DFT results

We ran PBE on a Σ5(310) Cu bicrystal with Y at the boundary and found that its segregation energy is -2.04 eV per solute, its embrittling potency is -0.662 eV per solute, its segregation energy of the least bound solute is -2.04 eV and its boundary expansion is 1.37 Å.